First-principles data

| crystal | space group | functional | unit cell volume [Å³] | number of atoms in the cell |
|---|---|---|---|---|
| GeSiO$_{4}$ | Cmmm, No. 65 | LDA | 100.9 | 12 |